Compound, Symmetry, Theory, Result
CrNb₂B₂, P4/mbm, r²SCAN + spin-orbit coupling, orbital moment per Nb atom (M ∥ c) -0.003 μB; orbital moment per Cr atom (M ∥ c) 0.004 μB; m_orb(Nb) for M ∥ a -0.002 μB; m_orb(Cr) for M ∥ a 0.003 μB
Zn₂Ir₄FeGe, P4/mmm, r²SCAN + spin-orbit coupling, m_orb(Ir) for M ∥ a 0.010 μB
CrPdF₆, P1̄, r²SCAN + spin-orbit coupling, orbital moment of Pd with magnetisation in the [−0.67 1 −0.58] direction 0.034 μB; orbital moment of Cr with magnetisation in the [−0.67 1 −0.58] direction -0.018 μB; orbital moment of Pd with magnetisation in the [1 0.25 −0.48] direction 0.126 μB; orbital moment of Cr with magnetisation in the [1 0.25 −0.48] direction -0.023 μB
CoTi₅Sb₂, I4/mcm, r²SCAN + spin-orbit coupling, orbital moment per Co atom (M ∥ c) 0.038 μB; m_orb(Co) for M ∥ a 0.030 μB
Pd₃CrTi₄, P4/mmm, r²SCAN + spin-orbit coupling, orbital moment per Cr atom (M ∥ c) -0.012 μB
NiCo₂Zr, Cmcm, r²SCAN + spin-orbit coupling, m_orb(Zr) for M ∥ b -0.003 μB; m_orb(Co) for M ∥ b 0.064 μB; orbital moment per Co atom (M ∥ c) 0.057 μB
LaCo5Zn7, Imm2, r²SCAN + spin-orbit coupling, m_orb(La) for M ∥ a -0.004 μB
FeScB₂, Pnma, r²SCAN + spin-orbit coupling, orbital moment per Sc atom (M ∥ c) -0.004 μB; m_orb(Fe) for M ∥ a 0.028 μB
Mn3Ni12Ag, P4/mmm, r²SCAN + spin-orbit coupling, orbital moment per Ag atom (M ∥ c) 0.008 μB; m_orb(Ag) for M ∥ a 0.002 μB
Nb2CoNi3, P63/mmc, r²SCAN + spin-orbit coupling, orbital moment per Co atom (M ∥ c) 0.076 μB; m_orb(Co) for M ∥ a 0.062 μB; m_orb(Ni) for M ∥ a 0.019 μB
Al₂V₃Ti, P4/nmm, r²SCAN + spin-orbit coupling, orbital moment per Ti atom (M ∥ c) -0.011 μB; m_orb(Ti) for M ∥ a -0.009 μB
GaRhNiV, F4̄3m, r²SCAN + spin-orbit coupling, m_orb(V) for M ∥ a -0.008 μB; m_orb(Ni) for M ∥ a 0.035 μB; m_orb(Rh) for M ∥ a -0.006 μB
CrMnCuAu, I-4m2, r²SCAN + spin-orbit coupling, orbital moment per Cr atom (M ∥ c) -0.032 μB
IrNiFeW, I4̄m2, r²SCAN + spin-orbit coupling, m_orb(Ir) for M ∥ a 0.012 μB
CoMn₃Ti₄, Pmmm, r²SCAN + spin-orbit coupling, orbital moment per Co atom (M ∥ c) 0.043 μB
Ti2Mn2Ir2AlSi, P-4m2, r²SCAN + spin-orbit coupling, m_orb(Mn) for M ∥ b 0.014 μB; m_orb(Ir) for M ∥ b 0.003 μB; orbital moment per Ir atom (M ∥ c) -0.001 μB